Computed values

Task: estimate the r2SCAN+U result for CoTa3(PO4)6 (space group P1).
Answer: unit cell volume 475.7 Å³ and number of atoms in the cell 34

Task: estimate the r2SCAN+U result for La2Ni2O5 (space group C2/c).
Answer: unit cell volume (Z = 4) 458.6 Å³ and volume per atom 12.74 Å³

Task: estimate the r2SCAN result for YMo2Mn (space group I4/mmm).
Answer: unit cell volume 298.2 Å³ and number of atoms in the cell 16

Q: What does HSEsol give for Cs2NaLaI6 (space group Fm-3m)?
A: The unit cell volume is 1894 Å³ and the number of atoms in the cell is 40.